First-principles data

## Li2SnPbI6 (space group P4/mmm)
PBE results
volume of the conventional unit cell: 502.0 Å³
number of atoms in the cell: 10

## CsPd4SiP2 (space group P4/mmm)
r2SCAN results
volume of the conventional unit cell: 162.7 Å³
number of atoms in the cell: 8
volume per atom: 20.34 Å³

## GeSeS (space group Cc)
PBE results
volume of the conventional unit cell (Z = 12): 1142 Å³

## RbVN2 (space group Fd-3m)
PET-OMAD-S (machine-learned potential) results
volume of the conventional unit cell (32 atoms): 556.6 Å³

## In4Te3 (space group Pnnm)
r²SCANh results
volume of the conventional unit cell (Z = 4): 931.3 Å³

## AlGaZnO4 (space group R3m)
MACE-MPA-0 (machine-learned potential) results
volume of the conventional unit cell (hexagonal axes, 21 atoms): 224.5 Å³

## Cu2ScInW4O16 (space group C2)
HSE06 results
volume of the conventional unit cell (Z = 2): 563.5 Å³

## LiCu3ZrTe4 (space group P-43m)
PET-MAD-S 1.6 (machine-learned potential) results
volume of the conventional unit cell (Z = 1): 236.0 Å³

## Si5C7 (space group P1)
GFN1-xTB (tight binding) results
volume of the conventional unit cell (12 atoms): 119.0 Å³

## InAsAlP3 (space group P3m1)
PET-OMat-S (machine-learned potential) results
volume of the conventional unit cell: 139.8 Å³
number of atoms in the cell: 6
volume per atom: 23.29 Å³

## CaAsI (space group P2_1/m)
r2SCAN results
volume of the conventional unit cell: 366.4 Å³
number of formula units Z: 4

## BaSrPI (space group R3m)
LDA results
volume of the conventional unit cell (hexagonal axes): 413.3 Å³
number of formula units Z: 3
volume per atom: 34.44 Å³

## Ga2B2P3Sb (space group R3m)
PBEsol results
volume of the conventional unit cell (hexagonal axes, 24 atoms): 416.5 Å³
volume per atom: 17.35 Å³

## wurtzite CuCl (space group P6_3mc)
PBE+D3(BJ) results
volume of the conventional unit cell (4 atoms): 76.47 Å³

## AgNiAl3 (space group P3m1)
PBE results
volume of the conventional unit cell: 79.06 Å³
number of atoms in the cell: 5

## Mg2Ag4Ga5 (space group Immm)
r2SCAN results
volume of the conventional unit cell: 397.5 Å³
number of formula units Z: 2
volume per atom: 18.07 Å³

## CsTbTe2 (space group P63/mmc)
r²SCAN+rVV10 results
volume of the conventional unit cell: 310.9 Å³
number of atoms in the cell: 8
volume per atom: 38.86 Å³

## Ba3SrPt3 (space group R-3)
PBEsol results
volume of the conventional unit cell (hexagonal axes): 1360 Å³
number of formula units Z: 6
volume per atom: 32.38 Å³

## AgAsO3 (space group R-3)
HSE06 results
volume of the conventional unit cell (hexagonal axes, 30 atoms): 360.8 Å³
volume per atom: 12.03 Å³

## Pt10In5Ga (space group P2/m)
PBEsol results
volume of the conventional unit cell: 260.8 Å³
number of formula units Z: 1

## Mg2MnWO6 (space group R3)
r²SCAN+U results
volume of the conventional unit cell (hexagonal axes, Z = 6): 651.0 Å³

## Nb2CrFe (space group Fm-3m)
r2SCAN results
volume of the conventional unit cell: 229.3 Å³
number of formula units Z: 4
volume per atom: 14.33 Å³

## arcanite (K2SO4)
vdW-DF2 results
volume of the conventional unit cell (28 atoms): 450.8 Å³

## NiPt6In (space group P4/mmm)
PBEsol results
volume of the conventional unit cell: 119.5 Å³
number of formula units Z: 1

## Pb2ZrTiO6 (space group P4/mmm)
PBEsol results
volume of the conventional unit cell: 130.8 Å³
number of atoms in the cell: 10

## MoCo3GeSi3 (space group R3)
PET-OMat-S (machine-learned potential) results
volume of the conventional unit cell (hexagonal axes): 299.3 Å³
number of atoms in the cell: 24

## Pd
MEAM (force field) results
volume of the conventional unit cell (4 atoms): 58.82 Å³

## Ra4Sr2Se5S (space group C2/m)
PBEsol results
volume of the conventional unit cell: 840.1 Å³
number of formula units Z: 2
volume per atom: 35.00 Å³

## low-cristobalite AlPO4 (space group C222_1)
r2SCAN results
volume of the conventional unit cell (Z = 4): 352.6 Å³
volume per atom: 14.69 Å³

## TiSi (space group Cmmm)
LDA results
volume of the conventional unit cell (Z = 2): 55.07 Å³
volume per atom: 13.77 Å³

## NiSnS2Br2 (space group R-3m)
r²SCAN+rVV10 results
volume of the conventional unit cell (hexagonal axes): 419.6 Å³
number of atoms in the cell: 18

## Rb5TlI6 (space group C2/m)
r²SCAN+rVV10 results
volume of the conventional unit cell: 1140 Å³
number of atoms in the cell: 24